Calculated properties

In$_{3}$Ag$_{3}$Zr$_{2}$ (Pmmm) was studied in r²SCAN, where its K$_{0}$ equals 97 GPa.
Within r2SCAN+rVV10, cubic BiAuCa is found to have a K$_{0}$ of 61 GPa.
HgCdGeSe4 (I-4) was studied in r2SCAN+rVV10, where its K$_{0}$ equals 38 GPa.
WIrRh2 (Cmcm) was studied in GGA-PBEsol, where its K$_{0}$ equals 343 GPa.
Within r²SCAN, ZnHfF6 (Fm-3m) is found to have a K$_{0}$ of 92 GPa.
C7H7Cl2NO2S (P-1) was studied in r2SCAN+rVV10, where its K$_{0}$ equals 13 GPa.
Within r²SCAN, Zn$_{2}$RuSc$_{2}$ (I4/mmm) is found to have a K$_{0}$ of 101 GPa.
Al$_{3}$Ti$_{8}$ (C2/m) was studied in r²SCAN, where its K$_{0}$ equals 111 GPa.
Within GGA-PBEsol, K$_{3}$CsS$_{2}$ (P-4m2) is found to have a K$_{0}$ of 19 GPa.
Ca$_{2}$AsP (P-6m2) was studied in r2SCAN+rVV10, where its K$_{0}$ equals 52 GPa.
Within AM05, RhMgAgH$_{6}$ (F-43m) is found to have a K$_{0}$ of 77 GPa.
Au$_{3}$Sc$_{2}$Ca (P4/mmm) was studied in r²SCAN, where its K$_{0}$ equals 89 GPa.
Within r²SCAN, Ga$_{2}$Ni$_{5}$Si (I4/mmm) is found to have a K$_{0}$ of 201 GPa.
Within r2SCAN+rVV10, CsOF$_{8}$P (P-1) is found to have a K$_{0}$ of 14 GPa.
Ge$_{2}$Sb$_{2}$Se$_{5}$ (P-3m1) was studied in r2SCAN+rVV10, where its K$_{0}$ equals 33 GPa.
Within r²SCAN, Al$_{2}$Pt$_{5}$Y (I4/mmm) is found to have a K$_{0}$ of 190 GPa.
Within Stillinger-Weber (force field), CdHg3SSe3 (Pm) is found to have a K$_{0}$ of 55 GPa.
Within r2SCAN+U, CrY$_{2}$O$_{5}$ (Pnma) is found to have a K$_{0}$ of 144 GPa.
Within r²SCAN, Ta$_{5}$GeB$_{2}$ (I4/mcm) is found to have a K$_{0}$ of 249 GPa.
Within r²SCAN, SiS (Cmcm) is found to have a K$_{0}$ of 23 GPa.
CeSi$_{5}$ (Immm) was studied in r²SCAN, where its K$_{0}$ equals 88 GPa.
ZrTaC2 (P-3m1) was studied in GGA-PBEsol, where its K$_{0}$ equals 287 GPa.
Within PET-OMat-S (machine-learned potential), LaCa$_{2}$S$_{3}$ (P-3m1) is found to have a K$_{0}$ of 62 GPa.
Within GGA-PBEsol, In$_{4}$Ca$_{2}$Si$_{3}$Ge (Cm) is found to have a K$_{0}$ of 52 GPa.
Within r²SCAN, Ta$_{2}$HfB$_{6}$ (P6/mmm) is found to have a K$_{0}$ of 295 GPa.
Within r²SCAN, In$_{2}$PtMg (Cmcm) is found to have a K$_{0}$ of 88 GPa.
Au$_{2}$BaTe$_{2}$S$_{6}$ (P-1) was studied in r2SCAN+rVV10, where its K$_{0}$ equals 10 GPa.
Within GGA-PBEsol, RhAcSi$_{3}$ (I4mm) is found to have a K$_{0}$ of 121 GPa.
MoTi$_{3}$C$_{4}$ (R-3m) was studied in r²SCAN, where its K$_{0}$ equals 286 GPa.
Within r2SCAN+rVV10, Mg$_{7}$Ba$_{2}$ (R-3m) is found to have a K$_{0}$ of 27 GPa.
Within r²SCAN, Ga$_{5}$CuMg$_{4}$ (I4) is found to have a K$_{0}$ of 54 GPa.
Ta2Co3Al (R-3m) was studied in r²SCAN, where its K$_{0}$ equals 197 GPa.